Calculated properties

CaCu4P2 (calcium copper phosphide) (#166)
functional: PET-MAD-S 1.6 (machine-learned potential)
conventional cell volume (hexagonal axes): 309.1 Å³
number of atoms in the cell: 21

Ca2TiO4 (calcium titanium oxide) (#14)
functional: r2SCAN
unit cell volume: 378.3 Å³
number of atoms in the cell: 28